crystal  symmetry  functional  result
bismuth oxyselenide (Bi₂O₂Se)  I4/mmm  DFT-PBEsol  volume of the conventional unit cell 182.3 Å³; number of atoms in the cell 10
NiFe  R-3m  SevenNet-l3i5 (machine-learned potential)  unit cell volume (hexagonal axes, 12 atoms) 127.3 Å³
Ta₃Re₇  P3m1  MACE-MPA-0 (machine-learned potential)  unit-cell volume (Z = 1) 161.2 Å³
LaGaN₂  Pmmn  DFT-r2SCAN  cell volume V 110.0 Å³; number of formula units Z 2